{"formula": "Ag3GaSiO5", "sg": "P-1", "xc": "r²SCAN", "volume of the unit cell (Z = 4) [Å³]": 534.4}
{"formula": "CoAl2", "sg": "P-3m1", "xc": "MACE-MPA-0 (machine-learned potential)", "volume of the unit cell [Å³]": 40.55, "number of atoms in the cell": 3, "volume per atom [Å³]": 13.52}
{"formula": "Zr5Zn4", "sg": "P63/mcm", "xc": "r²SCAN", "volume of the unit cell [Å³]": 344.5, "number of atoms in the cell": 18, "volume per atom [Å³]": 19.14}
{"formula": "MoAg", "sg": "Pm-3m", "xc": "LDA", "volume of the unit cell (Z = 1) [Å³]": 31.39}
{"formula": "MgPd2Ag3", "sg": "P6/mmm", "xc": "r2SCAN+SOC", "volume of the unit cell [Å³]": 111.4, "number of atoms in the cell": 6, "volume per atom [Å³]": 18.57}
{"formula": "YZr4C4O", "sg": "I4/m", "xc": "r²SCAN", "volume of the unit cell (20 atoms) [Å³]": 267.8, "volume per atom [Å³]": 13.39}
{"formula": "Sb3ScSe2S2Te2", "sg": "Cm", "xc": "rVV10", "volume of the unit cell [Å³]": 562.9, "number of atoms in the cell": 20}
{"formula": "Fe3InAl2", "sg": "P4/mmm", "xc": "PET-OMat-S (machine-learned potential)", "volume of the unit cell (Z = 1) [Å³]": 81.22}
{"formula": "Rb5BrI4", "sg": "I4/mmm", "xc": "r²SCAN", "volume of the unit cell [Å³]": 979.4, "number of atoms in the cell": 20, "volume per atom [Å³]": 48.97}
{"formula": "Rb4AsF", "sg": "R-3m", "xc": "SevenNet-0 (machine-learned potential)", "volume of the unit cell (hexagonal axes, 18 atoms) [Å³]": 618.3}
{"formula": "ScGaAlN3", "sg": "P3m1", "xc": "r2SCAN+rVV10", "volume of the unit cell [Å³]": 57.99, "number of formula units Z": 1, "volume per atom [Å³]": 9.665}
{"formula": "Hg5S3Se2", "sg": "R3m", "xc": "Stillinger-Weber (force field)", "volume of the unit cell (hexagonal axes, 30 atoms) [Å³]": 788.0}